| formula | space group | case | theory | remark | result |
|---|---|---|---|---|---|
| Ba₅RhI₅ | C2/m | - | r2SCAN+rVV10 | - | mean Bader basin volume V_Bader of Ba 31.0 Å^3; mean Bader basin volume V_Bader of Rh 47.7 Å^3; mean Bader basin volume V_Bader of I 56.2 Å^3 |
| Y₁₁Ni₄In₉ | Cmmm | (0 1 0) slab, outermost layer a half-occupied layer of In, subsurface 2 In | r2SCAN | - | electron work function 4.17 eV |
| CoNi₂B | Cmcm | - | r2SCAN | - | lightness in the CIE L*a*b* color space 80; color coordinate a* 4; CIE b* 7; metric chroma C*ab 8 |
| La3AlO6 | Cmc21 | Pr on La's site, site 4a at 0 0.11 0, in the growth that favours it most | r2SCAN with HSE06 band edges | - | formation energy at the VBM for charge state +3 -1.05 eV; formation energy at the VBM for charge state -1 5.86 eV |
| Ca₈Bi₅P | I-4 | - | r2SCAN+rVV10 | metallic, and in good metals electrons carry most of the heat | Pugh's ratio B/G 2.32; longitudinal sound velocity 3.38 km s⁻¹; shear-wave speed cs 1.77 km s⁻¹; mean sound speed 1.98 km s⁻¹; θ_Debye 189 K; minimum lattice thermal conductivity κ_min 0.40 W/(m K) |
| Na2TlPS4 | I-42m | (100) surface, 3.5 Å film | SOGGA | doubtful: it includes the strain energy of another functional's geometry | surface energy σ 0.31 J m⁻² |
| TlV(SO₄)₂ | R-3 | - | r2SCAN + SOC | - | spin magnetization 0.14 T |
| CaTi2O4-type MgCr₂O₄ | - | (0 0 1) slab, outermost layer MgO, subsurface O, from the bulk band edges | r2SCAN+U | - | VBM depth below vacuum 6.01 eV |
| CrMnCoGe | F-43m | - | r2SCAN | - | mean Bader basin volume V_Bader of Cr 10.6 Å^3; mean Bader basin volume V_Bader of Mn 11.8 Å^3; mean Bader basin volume V_Bader of Co 11.8 Å^3; mean Bader basin volume V_Bader of Ge 14.8 Å^3 |
| ordered Sr₀.₇₅Ca₀.₂₅Ir₂ | R3m | - | r2SCAN | - | ρλ along the worst axis 21.0 ×10⁻¹⁶ Ω m²; spin polarization of the current 24 % |
| AgZn₂InSe₄ | I-42m | with the lattice vectors of AgZn₂InS₄ | PBEsol+D3(BJ) | - | lowest zone-center optical phonon frequency (negative if imaginary) -50.69 cm^-1 |
| ordered Mg₀.₈Zn₀.₂Te | R3m | - | AM05 | - | hole eff. mass (directional harmonic avg.) 0.367 m_0 |
| C₁₆H₁₄CdN₆ | P2₁/c | - | r2SCAN+rVV10 | - | heat of formation -0.01 eV/atom |
| Pt₂PdIn₄ | - | (10-11) slab, ca. 7 Å thick, in the ordered crystal's own setting, outermost In sites occupied by Mg | HSE06 | doubtful | D(E) averaged from about 0.2 eV below to about 0.2 eV above EF 0.332 states/eV per atom |
| Sb₆O₇(SO₄)₂ | Ccc2 | - | r2SCAN shifted to the HSE06 gap | - | refractive index along the a axis at 589 nm 2.03; nb(589 nm) 2.09; refractive index along the c axis at 589 nm 2.07 |
| BaSrBiVO₆ | R3 | - | LC-ωPBE | - | lowest zone-center optical phonon frequency (negative if imaginary) 97.94 cm^-1 |
| RePOCl₈ | Pnma | - | r2SCAN+rVV10 | - | 3p-projected electron count per Cl site in the occupied bands 5.2; occupied Cl 3p band centre relative to the VBM -3.23 eV |
| PbBiO₂F | P2₁/m | (0 0 1) slab, thickness t = 14.4 Å | HISS | - | theoretical lowest direct bandgap 3.934 eV |
| ordered Ba₀.₅Sr₀.₅TiO₃ | I4mm | - | r2SCAN+rVV10 | - | cell volume per atom 12.3 A^3/atom |
| alpha-cristobalite GeO₂ | P4₁2₁2 | Liᵢ center, defect formation energy minimized over growth conditions | r2SCAN with HSE06 band edges | further charges may be stable | ΔHf (EF = E_VBM + Eg/2) -0.75 eV |
| SrPtZnGe₂ | I-4m2 | - | r2SCAN | - | 4d-projected local density of states at the Fermi level per eV per strontium atom 0.30; 5d-projected local density of states at the Fermi level per eV per platinum atom 0.33; 3d-projected local density of states at the Fermi level per eV per zinc atom 0.016; 4s-projected local density of states at the Fermi level per eV per germanium atom 0.045; 4p-projected local density of states at the Fermi level per eV per germanium atom 0.37 |
| Rb₃Sr₂UO₆ | C2/m | - | r2SCAN+U | - | convex hull distance ΔE_hull 0.0 meV per atom; mass per unit volume 5.65 g/cm^3 |
| F-43m ZnS(110)/R-3m LiRhO₂(0001) heterostructure | - | - | r2SCAN+rVV10 with HSE06 band edges | - | VBO (ZnS relative to LiRhO₂) -2.04 eV; CBO (ZnS relative to LiRhO₂) -2.02 eV |
| orthorhombic PbZrO₃ | - | hole carriers | r2SCAN + SOC | - | thermoelectric power (TEP) at 600 K with doping of 1e+18 per cubic centimetre 652 μV/K; thermoelectric power (TEP) at 600 K with doping of 1e+19 per cubic centimetre 454 μV/K; thermoelectric power (TEP) at 600 K with doping of 1e+20 per cubic centimetre 260 μV/K; thermoelectric power (TEP) at 600 K with doping of 1e+21 per cubic centimetre 88 μV/K |
| ordered TlW₁.₅Mo₀.₅O₆ | C2/m | - | r2SCAN+U | - | magnetization 0.085 T |
| NaPuF₄ | P4/mmm | - | r2SCAN+U | - | Pu–F nearest-neighbor distance 2.39 Å; Na–F nearest-neighbor distance 2.44 Å |
| ordered Ba₁.₅Sr₀.₅Ni | C2/m | - | r2SCAN+rVV10 | - | C46 -1.7 GPa |
| ordered Mg₀.₂Zn₀.₈Te | P3m1 | - | HSE06 | without LO-TO splitting | top zone-centre optical mode 296 cm^-1 |
| CrSbO4 | Cmmm | - | r2SCAN+U | - | RMS atomic displacement (Cr, a axis, 298 K) 0.053 Å; √⟨u_b²⟩ of Cr at 298 K 0.053 Å; rms vibrational amplitude of chromium in the c direction at 298 K 0.049 Å; RMS atomic displacement (Sb, a axis, 298 K) 0.047 Å; √⟨u_b²⟩ of Sb at 298 K 0.055 Å; rms vibrational amplitude of antimony in the c direction at 298 K 0.043 Å |
| SrAgGe | P-6m2 | - | r2SCAN | - | bulk elastic modulus 47 GPa |
| TmFe₂B₂ | I4/mmm | - | r2SCAN | - | intensity reflection coefficient at 450 nm 50 %; intensity reflection coefficient at 550 nm 55 %; intensity reflection coefficient at 633 nm 53 %; intensity reflection coefficient at 650 nm 52 % |
| Ni₃Pt₄ | R3 | - | r2SCAN | - | 3d-projected local density of states at the Fermi level per eV per nickel atom 1.12; 5d-projected local density of states at the Fermi level per eV per platinum atom 0.73 |